Calculated properties

Compound & Symmetry & Functional & Result \\
\hline
MgTiSe3 & R-3 & DFT (PBEsol) & lowest Γ-point phonon frequency excluding acoustic modes (imaginary reported as negative) 63.97 cm-1; mean linear thermal expansivity at 300 K 14.55 ×10⁻⁶ K⁻¹; Grüneisen constant γ at 300 K 1.550; isobaric heat capacity C$_{p}$ at T = 300 K 120.35 J/(mol K); absolute entropy at 298.15 K 179.25 J/(mol K) \\
ZrMoC2 & P-6m2 & DFT (PBEsol) & absolute entropy at 298.15 K 66.24 J/(mol K) \\